Simulation summary

formula & space group & theory & remark & result \\
\hline
PmUSn3 & Pmmn, #59 & r2SCAN & 4f moments left out & M_tot per f.u. 0.00 Bohr magnetons \\
spinel CuRh2S4 & Fd-3m & revTPSS & - & net moment per formula unit 0.00 μB \\